First-principles data

Within r2SCAN meta-GGA, BaIr<sub>2</sub>Ga<sub>9</sub> (P6/mmm) is found to have an energy above hull (E<sub>hull</sub>) of 13 meV per atom, an energy of cohesion of 3.95 eV/atom, a DOS at E<sub>F</sub> of 0.15 per eV per atom, a Sommerfeld parameter γ from the bare DOS at E<sub>F</sub> of 4.2 mJ/(mol K²), a density of 8.28 g/cm3 and a formation enthalpy with spin-orbit coupling of -0.459 eV/atom.
Pd4Ag3Zn (I4/mmm) was studied in r2SCAN meta-GGA, where its energy above hull (E<sub>hull</sub>) equals 35 meV per atom, its energy of cohesion equals 3.50 eV/atom, its DOS at E<sub>F</sub> equals 0.23 per eV per atom, its Sommerfeld parameter γ from the bare DOS at E<sub>F</sub> equals 4.32 mJ/(mol K²) and its density equals 10.84 g/cm3.
Within r2SCAN meta-GGA, NiRu<sub>4</sub>Ir<sub>7</sub> (P-1) is found to have an energy above hull (E<sub>hull</sub>) of 35 meV per atom, an energy of cohesion of 6.65 eV/atom, a DOS at E<sub>F</sub> of 0.96 per eV per atom, a Sommerfeld parameter γ from the bare DOS at E<sub>F</sub> of 27.1 mJ/(mol K²), a density of 18.25 g/cm3 and a formation enthalpy with spin-orbit coupling of -0.018 eV/atom.
TaCuGe (Pnma) was studied in r2SCAN meta-GGA, where its energy above hull (E<sub>hull</sub>) equals 35 meV per atom, its energy of cohesion equals 5.45 eV/atom, its DOS at E<sub>F</sub> equals 0.07 per eV per atom, its Sommerfeld parameter γ from the bare DOS at E<sub>F</sub> equals 0.54 mJ/(mol K²), its density equals 12.05 g/cm3 and its formation enthalpy with spin-orbit coupling equals -0.212 eV/atom.
K<sub>2</sub>AgUSe<sub>4</sub> (P2/m) was studied in r2SCAN+rVV10, where its energy above hull (E<sub>hull</sub>) equals 69 meV per atom, its energy of cohesion equals 3.91 eV/atom, its DOS at E<sub>F</sub> equals 0.32 per eV per atom, its Sommerfeld parameter γ from the bare DOS at E<sub>F</sub> equals 6.00 mJ/(mol K²), its density equals 5.57 g/cm3 and its formation enthalpy with spin-orbit coupling equals -1.193 eV/atom.
Pd2Cu2Zn7 (Imm2) was studied in r2SCAN meta-GGA, where its energy above hull (E<sub>hull</sub>) equals 58 meV per atom, its energy of cohesion equals 2.63 eV/atom, its DOS at E<sub>F</sub> equals 0.28 per eV per atom, its Sommerfeld parameter γ from the bare DOS at E<sub>F</sub> equals 7.2 mJ/(mol K²) and its density equals 8.67 g/cm3.
Within r2SCAN meta-GGA, TiCoC (P-62m) is found to have an energy above hull (E<sub>hull</sub>) of 220 meV per atom, an energy of cohesion of 6.11 eV/atom, a DOS at E<sub>F</sub> of 0.30 per eV per atom, a Sommerfeld parameter γ from the bare DOS at E<sub>F</sub> of 2.10 mJ/(mol K²) and a density of 6.87 g/cm3.
Within r2SCAN meta-GGA, Sc<sub>3</sub>NiIr<sub>2</sub>Sn<sub>3</sub> (P-62m) is found to have an energy above hull (E<sub>hull</sub>) of 0.0 meV per atom, an energy of cohesion of 5.36 eV/atom, a DOS at E<sub>F</sub> of 0.19 per eV per atom, a Sommerfeld parameter γ from the bare DOS at E<sub>F</sub> of 3.96 mJ/(mol K²), a density of 9.52 g/cm3 and a formation enthalpy with spin-orbit coupling of -0.821 eV/atom.
Sc<sub>2</sub>RhAl<sub>3</sub> (P6<sub>3</sub>/mmc) was studied in r2SCAN meta-GGA, where its energy above hull (E<sub>hull</sub>) equals 0.0 meV per atom, its energy of cohesion equals 4.86 eV/atom, its DOS at E<sub>F</sub> equals 0.31 per eV per atom, its Sommerfeld parameter γ from the bare DOS at E<sub>F</sub> equals 4.44 mJ/(mol K²) and its density equals 4.42 g/cm3.
Within r2SCAN meta-GGA, pyrochlore Eu<sub>2</sub>Tc<sub>2</sub>O<sub>7</sub> is found to have an energy above hull (E<sub>hull</sub>) of 0.0 meV per atom, an energy of cohesion of 5.80 eV/atom, a DOS at E<sub>F</sub> of 0.79 per eV per atom, a Sommerfeld parameter γ from the bare DOS at E<sub>F</sub> of 20.6 mJ/(mol K²) and a density of 7.31 g/cm3.
HfNb<sub>2</sub>Pd (P4mm) was studied in r2SCAN meta-GGA, where its energy above hull (E<sub>hull</sub>) equals 103 meV per atom, its energy of cohesion equals 6.07 eV/atom, its DOS at E<sub>F</sub> equals 0.77 per eV per atom, its Sommerfeld parameter γ from the bare DOS at E<sub>F</sub> equals 7.24 mJ/(mol K²), its density equals 10.82 g/cm3 and its formation enthalpy with spin-orbit coupling equals -0.241 eV/atom.
Within r2SCAN meta-GGA, Mg<sub>2</sub>Rh<sub>3</sub>Ir<sub>3</sub>B<sub>4</sub> (Pm) is found to have an energy above hull (E<sub>hull</sub>) of 0.0 meV per atom, an energy of cohesion of 5.99 eV/atom, a DOS at E<sub>F</sub> of 0.18 per eV per atom, a Sommerfeld parameter γ from the bare DOS at E<sub>F</sub> of 5.0 mJ/(mol K²), a density of 10.78 g/cm3 and a formation enthalpy with spin-orbit coupling of -0.485 eV/atom.
Zr<sub>4</sub>Fe<sub>7</sub>Ge<sub>6</sub> (Im-3m) was studied in r2SCAN meta-GGA, where its energy above hull (E<sub>hull</sub>) equals 71 meV per atom, its energy of cohesion equals 5.02 eV/atom, its DOS at E<sub>F</sub> equals 0.37 per eV per atom, its Sommerfeld parameter γ from the bare DOS at E<sub>F</sub> equals 14.6 mJ/(mol K²) and its density equals 7.71 g/cm3.
Within r2SCAN+rVV10, La<sub>3</sub>Y<sub>4</sub>Te<sub>8</sub> (C2/m) is found to have an energy above hull (E<sub>hull</sub>) of 28 meV per atom, an energy of cohesion of 5.05 eV/atom, a DOS at E<sub>F</sub> of 0.50 per eV per atom, a Sommerfeld parameter γ from the bare DOS at E<sub>F</sub> of 17.7 mJ/(mol K²), a density of 6.02 g/cm3 and a formation enthalpy with spin-orbit coupling of -1.704 eV/atom.
Within r2SCAN meta-GGA, Ru<sub>4</sub>ZnSi<sub>3</sub> (P4/mmm) is found to have an energy above hull (E<sub>hull</sub>) of 7 meV per atom, an energy of cohesion of 5.63 eV/atom, a DOS at E<sub>F</sub> of 0.44 per eV per atom, a Sommerfeld parameter γ from the bare DOS at E<sub>F</sub> of 8.40 mJ/(mol K²) and a density of 9.20 g/cm3.
Eu<sub>3</sub>AlVS<sub>7</sub> (P6<sub>3</sub>) was studied in r2SCAN meta-GGA, where its energy above hull (E<sub>hull</sub>) equals 3 meV per atom, its energy of cohesion equals 4.78 eV/atom, its DOS at E<sub>F</sub> equals 1.00 per eV per atom, its Sommerfeld parameter γ from the bare DOS at E<sub>F</sub> equals 28.2 mJ/(mol K²) and its density equals 4.68 g/cm3.